Computed values

Compound; Space group; Method; Result
Mg₂Mn₃AlS₈; C2/m, monoclinic; DFT-r2SCAN; "spontaneous magnetization 0.17 T; P(EF) 39 %"
Cs₄PuF₁₀; C2/m, monoclinic; r2SCAN+U; spontaneous magnetization 0.14 T
NiSi(BO₃)₂; R3̄, rhombohedral; r2SCAN+U; spontaneous magnetization 0.29 T
LaNi2Rh; R-3m; DFT-r2SCAN; "spontaneous magnetization 0.17 T; P(EF) -47 %"
LaMnSe₃; Pnma, orthorhombic; DFT-r2SCAN; "spontaneous magnetization 0.40 T; P(EF) 99 %"
NaInWF₆; P3̄1c, trigonal; r2SCAN+U; spontaneous magnetization 0.14 T
Rb₂KTiCl₆; Immm, orthorhombic; r2SCAN+U+rVV10; spontaneous magnetization 0.039 T
Ba₆PtAg; P3̄1c, trigonal; DFT-r2SCAN; "spontaneous magnetization 0.013 T; P(EF) -2 %"
Ce₂Cl₅F₂; Cmmm, orthorhombic; r2SCAN+U; spontaneous magnetization 0.043 T
K₂CeBiS₄; P2/m, monoclinic; r2SCAN+rVV10; spontaneous magnetization 0.053 T
tulameenite (FePt₂Cu); -; DFT-r2SCAN; "spontaneous magnetization 0.81 T; P(EF) -41 %"
VNi₁₂As₃; P4/mmm, tetragonal; DFT-r2SCAN; "spontaneous magnetization 0.22 T; P(EF) -8 %"
K₂SrUCl₈; P2/m, monoclinic; r2SCAN+U; spontaneous magnetization 0.056 T
Ba₃SrPt₂O₉; P3̄m1, trigonal; DFT-r2SCAN; "spontaneous magnetization 0.10 T; P(EF) -100 %"
Nb₂CoB₂; P4/mbm, tetragonal; DFT-r2SCAN; "spontaneous magnetization 0.42 T; P(EF) -6 %"
Sc₂V₄Al₃C₃; C2/c, monoclinic; DFT-r2SCAN; "spontaneous magnetization 0.053 T; P(EF) 14 %"
MnCoPt₆; C2/m, monoclinic; DFT-r2SCAN; "spontaneous magnetization 0.81 T; P(EF) -22 %"
CaNi₅P₂; Immm, orthorhombic; DFT-r2SCAN; "spontaneous magnetization 0.065 T; P(EF) -9 %"
CoRhPt₂; P4mm, tetragonal; DFT-r2SCAN; "spontaneous magnetization 0.81 T; P(EF) -44 %"
IrPdPt2; P4/mmm; DFT-r2SCAN; "spontaneous magnetization 0.16 T; P(EF) 6 %"
LiEuMo₂O₈; P2/c, monoclinic; DFT-r2SCAN; spontaneous magnetization 0.47 T
Sc₂MgCo; P4/mmm, tetragonal; DFT-r2SCAN; "spontaneous magnetization 0.15 T; P(EF) 89 %"
ScCo3As2; C2/m; DFT-r2SCAN; "spontaneous magnetization 0.032 T; P(EF) 28 %"
K2NaPuF6; P21/c; DFT-r2SCAN; spontaneous magnetization 0.34 T